Simulation summary

formula, symmetry, functional, result
yttrium indium hafnium telluride (YInHfTe5), No. 143, r²SCAN+rVV10, volume of the unit cell (64 atoms) 2204 Å³; volume per atom 34.43 Å³
InGaAlSb3, P3m1, rSCAN, cell volume V 187.3 Å³; number of formula units Z 1; volume per atom 31.22 Å³
niobium vanadium silicide (NbV2Si), No. 40, PBEsol, unit-cell volume (16 atoms) 221.4 Å³
Ba3CaRu2O9, P-3m1, PBEsol, volume of the unit cell (Z = 1) 202.0 Å³
PdAg7 intermetallic, No. 25, EAM (force field), unit cell volume 134.8 Å³; number of formula units Z 1
palladium gold antimonide (PdAu3Sb6), No. 156, MACE-MPA-0 (machine-learned potential), volume of the unit cell 251.7 Å³; number of formula units Z 1; volume per atom 25.17 Å³
BaSrZrSnO6, No. 216, PET-OMat-S (machine-learned potential), unit cell volume (40 atoms) 582.6 Å³; volume per atom 14.56 Å³
Y5N4F2, No. 164, r²SCAN+rVV10, volume of the conventional unit cell 156.5 Å³; number of atoms in the cell 11
Cs2LiCoC6N6, No. 225, HSE06, volume of the conventional unit cell 1168 Å³; number of atoms in the cell 64
cerium boride (CeB4), No. 127, HSE06, cell volume V 215.4 Å³; number of atoms in the cell 20; volume per atom 10.77 Å³
K2CoMnO4, P4mm, r2SCAN, unit-cell volume 115.6 Å³; number of formula units Z 1
InGa2AlP3Sb, No. 8, SG4, volume of the conventional unit cell 372.0 Å³; number of formula units Z 2; volume per atom 23.25 Å³
rock-salt TaC, Fm-3m, SCAN, unit-cell volume 87.68 Å³; number of formula units Z 4
RbNa2AgSO, No. 31, LDA, unit cell volume (Z = 2) 269.5 Å³; volume per atom 22.46 Å³
C3H5N7O5, No. 4, r²SCAN+rVV10, unit-cell volume 377.2 Å³; number of formula units Z 2
sodium silver antimonide (Na2AgSb), No. 63, PBE, cell volume V 430.1 Å³; number of formula units Z 4; volume per atom 26.88 Å³